We ran r2SCAN meta-GGA on HfIn3F7 (space group Cm, #8) and found that its calculated bandgap volume deformation potential α_V is 2.77 eV and its calculated logarithmic volume derivative of the minimum direct bandgap is 1.46 eV.